r2SCAN gives YPd7Ga2 in I4/mmm a Re ε<sub>r</sub> at 633 nm wavelength of -1.0 and an Im(ε) at 633 nm of 27. r2SCAN predicts that orthorhombic ZrRhIn<sub>2</sub> in No. 63 has a Re ε<sub>r</sub> at 633 nm wavelength of -1.4 and an Im(ε) at 633 nm of 27. r2SCAN predicts that monoclinic ZrCr<sub>5</sub>P<sub>3</sub> in No. 11 has a Re ε<sub>r</sub> at 633 nm wavelength of 2.6 and an Im(ε) at 633 nm of 25. r2SCAN gives monoclinic Au<sub>3</sub>Zn<sub>2</sub>Sn<sub>2</sub> in No. 12 a Re ε<sub>r</sub> at 633 nm wavelength of -16 and an Im(ε) at 633 nm of 18. r2SCAN gives monoclinic LaPd<sub>9</sub>Cu<sub>3</sub> in No. 12 a Re ε<sub>r</sub> at 633 nm wavelength of -2.2 and an Im(ε) at 633 nm of 21. r2SCAN predicts that hexagonal LaInAl in No. 187 has a Re ε<sub>r</sub> at 633 nm wavelength of 3.1 and an Im(ε) at 633 nm of 16. r2SCAN predicts that Ti6Ni16Ge7 in Fm-3m has a Re ε<sub>r</sub> at 633 nm wavelength of -2.6 and an Im(ε) at 633 nm of 23. r2SCAN gives tetragonal Pd<sub>6</sub>Pt<sub>2</sub>Al in No. 136 a Re ε<sub>r</sub> at 633 nm wavelength of -15 and an Im(ε) at 633 nm of 19. r2SCAN+rVV10 predicts that rhombohedral Pt<sub>2</sub>Te<sub>4</sub>Cl in No. 166 has a Re ε<sub>r</sub> at 633 nm wavelength of 7.7 and an Im(ε) at 633 nm of 26. r2SCAN gives cubic TiCrIrAl in No. 216 a Re ε<sub>r</sub> at 633 nm wavelength of 11 and an Im(ε) at 633 nm of 29. r2SCAN predicts that orthorhombic Y<sub>3</sub>RhPt<sub>2</sub>ZnSn<sub>2</sub> in No. 38 has a Re ε<sub>r</sub> at 633 nm wavelength of 7.4 and an Im(ε) at 633 nm of 17. r2SCAN gives orthorhombic Y<sub>2</sub>Pt<sub>2</sub>In in No. 65 a Re ε<sub>r</sub> at 633 nm wavelength of -1.7 and an Im(ε) at 633 nm of 15. r2SCAN gives rhombohedral CaTaAs<sub>2</sub> in No. 166 a Re ε<sub>r</sub> at 633 nm wavelength of 2.7 and an Im(ε) at 633 nm of 6.8. r2SCAN gives orthorhombic Sr<sub>3</sub>Cu<sub>4</sub>Ga<sub>4</sub> in No. 71 a Re ε<sub>r</sub> at 633 nm wavelength of -11 and an Im(ε) at 633 nm of 10. r2SCAN gives hexagonal LaNi<sub>2</sub>Au<sub>3</sub> in No. 191 a Re ε<sub>r</sub> at 633 nm wavelength of -9.4 and an Im(ε) at 633 nm of 18. r2SCAN predicts that monoclinic YCuZn<sub>11</sub> in No. 12 has a Re ε<sub>r</sub> at 633 nm wavelength of -4.0 and an Im(ε) at 633 nm of 24. r2SCAN+rVV10 predicts that AuTe2Cl in Cmcm, no. 63 has a Re ε<sub>r</sub> at 633 nm wavelength of 10 and an Im(ε) at 633 nm of 16. r2SCAN gives cubic YAu<sub>2</sub>Cd in No. 225 a Re ε<sub>r</sub> at 633 nm wavelength of -13 and an Im(ε) at 633 nm of 6.4. r2SCAN predicts that tetragonal LaZr<sub>2</sub>Ag in No. 99 has a Re ε<sub>r</sub> at 633 nm wavelength of -6.0 and an Im(ε) at 633 nm of 23. r2SCAN gives rhombohedral PdPtAu<sub>2</sub> in No. 160 a Re ε<sub>r</sub> at 633 nm wavelength of -11 and an Im(ε) at 633 nm of 21. r2SCAN predicts that tetragonal EuCo<sub>2</sub>As<sub>2</sub> in No. 139 has a Re ε<sub>r</sub> at 633 nm wavelength of -1.0 and an Im(ε) at 633 nm of 15. r2SCAN predicts that monoclinic Rh<sub>2</sub>IrAl<sub>8</sub> in No. 8 has a Re ε<sub>r</sub> at 633 nm wavelength of 3.7 and an Im(ε) at 633 nm of 14. r2SCAN gives tetragonal Pd<sub>5</sub>AgZn<sub>4</sub> in No. 123 a Re ε<sub>r</sub> at 633 nm wavelength of -7.8 and an Im(ε) at 633 nm of 13. r2SCAN gives Sc3Cu4Si4 in Immm a Re ε<sub>r</sub> at 633 nm wavelength of 8.7 and an Im(ε) at 633 nm of 21. r2SCAN gives cubic ZrCoRhGa in No. 216 a Re ε<sub>r</sub> at 633 nm wavelength of 13 and an Im(ε) at 633 nm of 15. r2SCAN predicts that monoclinic Ca<sub>4</sub>Ir<sub>8</sub>As<sub>7</sub> in No. 11 has a Re ε<sub>r</sub> at 633 nm wavelength of 5.5 and an Im(ε) at 633 nm of 17. r2SCAN+U gives cubic SrW<sub>4</sub>O<sub>12</sub> in No. 229 a Re ε<sub>r</sub> at 633 nm wavelength of -0.22 and an Im(ε) at 633 nm of 0.28. r2SCAN predicts that orthorhombic PuGa in No. 71 has an Im(ε) at 633 nm of 24. r2SCAN+rVV10 predicts that monoclinic PdIrSe<sub>4</sub> in No. 10 has a Re ε<sub>r</sub> at 633 nm wavelength of -0.84 and an Im(ε) at 633 nm of 23. r2SCAN predicts that monoclinic Rh<sub>6</sub>BSb<sub>2</sub> in No. 12 has a Re ε<sub>r</sub> at 633 nm wavelength of -6.3 and an Im(ε) at 633 nm of 39. r2SCAN gives Ba3NiC4 in C2/m a Re ε<sub>r</sub> at 633 nm wavelength of 1.7 and an Im(ε) at 633 nm of 7.1. r2SCAN gives tetragonal Mg<sub>3</sub>Ni<sub>4</sub>Ga in No. 139 a Re ε<sub>r</sub> at 633 nm wavelength of -6.4 and an Im(ε) at 633 nm of 12.